First-principles data

Q: What does DFT (PBEsol) give for FePt3Ni3 (R3m, No. 160)?
A: The cell volume (hexagonal axes, 21 atoms) is 269.9 Å³.

Q: What does DFT (PBE) give for NiIn4 (Ccce, No. 68)?
A: The unit cell volume is 470.3 Å³ and the number of atoms in the cell is 20.

Q: What does GFN1-xTB (tight binding) give for Al3Ga4P6As (R3m)?
A: The cell volume (hexagonal axes) is 929.5 Å³ and the number of atoms in the cell is 42.

Task: estimate the DFT (r2SCAN) result for LiZnAs (P63mc, No. 186).
Answer: unit-cell volume (6 atoms) 99.48 Å³ and volume per atom 16.58 Å³

Q: What does DFT (r2SCAN) give for CaRuIrP2 (P3221, No. 154)?
A: The volume of the conventional unit cell is 264.3 Å³ and the number of atoms in the cell is 15.

Task: estimate the vdW-DF-cx result for MoSTe (R3m, No. 160).
Answer: conventional cell volume (hexagonal axes) 187.0 Å³, number of formula units Z 3 and volume per atom 20.78 Å³

Task: estimate the DFT (PBEsol) result for CrB-type HfAl (Cmcm).
Answer: unit cell volume (Z = 4) 147.9 Å³ and volume per atom 18.49 Å³

Q: What does optB86b-vdW give for wolframite-type MgWO4?
A: The volume of the unit cell (12 atoms) is 132.6 Å³.

Q: What does DFT (PBEsol) give for SrPb2C3O9 (C2, No. 5)?
A: The cell volume V (Z = 2) is 426.9 Å³.

Q: What does DFT (PBEsol) give for CsSrTlI6 (P312, No. 149)?
A: The volume of the conventional unit cell (Z = 1) is 466.2 Å³.

Q: What does DFT-LDA give for β-Sn3N4 (P63/m, No. 176)?
A: The conventional cell volume (14 atoms) is 222.2 Å³.

Task: estimate the r²SCAN+rVV10 result for PbThF6 (Pc).
Answer: unit cell volume (48 atoms) 656.6 Å³ and volume per atom 13.68 Å³

Q: What does DFT (PBEsol) give for Sc3HgGa2 (P4/mmm)?
A: The cell volume (6 atoms) is 114.3 Å³.

Q: What does DFT (r2SCAN) give for SrRhPdAs2 (I-4m2, No. 119)?
A: The unit cell volume (10 atoms) is 197.3 Å³.

Q: What does SevenNet-l3i5 (machine-learned potential) give for Cu3O2Se (P-6m2, No. 187)?
A: The unit cell volume is 166.0 Å³ and the number of formula units Z is 2.

Q: What does hybrid DFT (HSE06) give for SiGeS4 (P2221, No. 17)?
A: The cell volume V is 281.7 Å³ and the number of formula units Z is 2.

Q: What does DFT (PBEsol) give for La3NdSi4O5N6 (P213, No. 198)?
A: The cell volume is 1066 Å³, the number of formula units Z is 4 and the volume per atom is 14.03 Å³.

Q: What does rev-vdW-DF2 give for MnBi2Se2Te2 (R3m, No. 160)?
A: The volume of the conventional unit cell (hexagonal axes) is 603.2 Å³, the number of atoms in the cell is 21 and the volume per atom is 28.72 Å³.

Q: What does PBE+U give for GdRu2Al10 (Cmcm)?
A: The unit-cell volume is 856.4 Å³, the number of formula units Z is 4 and the volume per atom is 16.47 Å³.

Task: estimate the DFT (r2SCAN) result for K3Cu3P2 (R-3m).
Answer: cell volume (hexagonal axes) 555.4 Å³ and number of formula units Z 3

Q: What does r²SCAN+D3(BJ) give for In2TeSe (Cm, No. 8)?
A: The volume of the unit cell is 525.9 Å³ and the number of formula units Z is 4.

Q: What does DFT (r2SCAN) give for Heusler LuCu2In (Fm-3m)?
A: The cell volume is 273.6 Å³, the number of atoms in the cell is 16 and the volume per atom is 17.10 Å³.

Task: estimate the optB88-vdW result for MgIrP (P-6m2).
Answer: unit cell volume 51.07 Å³ and number of formula units Z 1

Task: estimate the DFT (PBE) result for cubic antiperovskite Sr3SnO.
Answer: cell volume 138.4 Å³ and number of atoms in the cell 5

Q: What does DFT (PBEsol) give for Cu2B2S2TeSe (C2)?
A: The volume of the unit cell is 257.1 Å³ and the number of atoms in the cell is 16.

Task: estimate the DFT (PBEsol) result for Cd2Hg4Se5S (P1).
Answer: conventional cell volume 337.3 Å³ and number of formula units Z 1

Q: What does DFT (PBEsol) give for Na2CuCl3 (P-3m1, No. 164)?
A: The conventional cell volume is 116.8 Å³ and the number of formula units Z is 1.

Task: estimate the DFT (r2SCAN) result for Ba2MoO4 (I4/mmm, No. 139).
Answer: unit cell volume 219.7 Å³ and number of atoms in the cell 14

Task: estimate the DFT-LDA result for Ti3N (P6322, No. 182).
Answer: cell volume 105.2 Å³ and number of atoms in the cell 8

Q: What does DFT (PBEsol) give for Nb5C2N3 (C2/m)?
A: The cell volume V is 214.4 Å³, the number of atoms in the cell is 20 and the volume per atom is 10.72 Å³.

Q: What does DFT (PBEsol) give for KScSTe (R3m, No. 160)?
A: The unit cell volume (hexagonal axes, Z = 3) is 317.2 Å³ and the volume per atom is 26.43 Å³.

Q: What does DFT (r2SCAN) give for wurtz-stannite Cu2CdSiS4?
A: The conventional cell volume is 305.9 Å³ and the number of formula units Z is 2.